DFT results

| formula | symmetry | functional | remark | energy relative to the Pmmm ordering [meV per atom] |
|---|---|---|---|---|
| MgHfZnCd | Cm | SG4 | doubtful: it includes the strain energy of another functional's geometry | -12.34 |